[r2SCAN] YIr2P (space group Pnma): unit cell volume = 261.6 Å³, number of formula units Z = 4
[EAM (force field)] Co2Pt3NiCuAu (space group P-1): unit cell volume (Z = 2) = 209.1 Å³, volume per atom = 13.07 Å³
[r²SCAN+rVV10] AlP3O9 (space group I-42d): unit cell volume = 1662 Å³, number of atoms in the cell = 104
[MS-B86bl] Nb2PdPtGe2 (space group Pmc21): unit cell volume = 189.1 Å³, number of atoms in the cell = 12, volume per atom = 15.76 Å³
[PBEsol] rhombohedral AgF2H (space group R-3m, rhombohedral): unit cell volume (hexagonal axes) = 165.8 Å³, number of formula units Z = 3
[r2SCAN] rhombohedral ZrTi2N2 (space group R-3m, rhombohedral): unit cell volume (hexagonal axes, Z = 3) = 184.9 Å³, volume per atom = 12.33 Å³
[r2SCAN] MgZn4S3Te2 (space group Cm): unit cell volume = 471.8 Å³, number of atoms in the cell = 20, volume per atom = 23.59 Å³
[GAM] rhombohedral InGa3PAs3 (space group R3m, rhombohedral): unit cell volume (hexagonal axes, 24 atoms) = 605.0 Å³, volume per atom = 25.21 Å³
[r2SCAN] orthorhombic TlCaGaO4 (space group Cmcm, orthorhombic): unit cell volume = 395.6 Å³, number of formula units Z = 4, volume per atom = 14.13 Å³
[PBEsol] AgZn2GaTe4 (space group I-42m): unit cell volume = 461.5 Å³, number of formula units Z = 2, volume per atom = 28.84 Å³
[r²SCANh] Be7Ge8SiP16 (space group P-4): unit cell volume (Z = 1) = 561.3 Å³, volume per atom = 17.54 Å³
[PBEsol] 2H-CuCoO2: unit cell volume (8 atoms) = 77.20 Å³
[mBEEF] trigonal RbScGeCl6 (space group P312, trigonal): unit cell volume (Z = 1) = 284.9 Å³
[PET-OMat-S (machine-learned potential)] orthorhombic AgNaSe (space group Pnma, orthorhombic): unit cell volume (12 atoms) = 263.8 Å³, volume per atom = 21.98 Å³
[SCAN] BeGeP2 (space group I-42d): unit cell volume = 279.7 Å³, number of atoms in the cell = 16
[r²SCAN+rVV10] triclinic Li2ReBr2Cl4 (space group P-1, triclinic) (remark: not the ground state): unit cell volume = 205.1 Å³, number of formula units Z = 1, volume per atom = 22.79 Å³
[r2SCAN] rhombohedral AuSn2P (space group R-3m, rhombohedral): unit cell volume (hexagonal axes) = 265.8 Å³, number of formula units Z = 3
[PET-OMat-S (machine-learned potential)] rhombohedral Y4PdAu2Zn (space group R-3m, rhombohedral): unit cell volume (hexagonal axes) = 548.5 Å³, number of atoms in the cell = 24
[r2SCAN] hexagonal YCuP (space group P63/mmc, hexagonal): unit cell volume (Z = 2) = 104.9 Å³
[HSE06] triclinic Au2Cu (space group P-1, triclinic): unit cell volume = 47.21 Å³, number of formula units Z = 1
[r²SCAN+rVV10] lonsdaleite (C) (space group P63/mmc): unit cell volume = 22.62 Å³, number of atoms in the cell = 4
[r²SCAN+rVV10] orthorhombic LiSiN (space group Cmcm, orthorhombic): unit cell volume (Z = 4) = 128.0 Å³
[PBEsol] tetragonal Sr2ScNbO6 (space group P4/mmm, tetragonal): unit cell volume (Z = 1) = 131.8 Å³
[r2SCAN] CaCePd2As2 (space group P-3m1): unit cell volume = 125.4 Å³, number of formula units Z = 1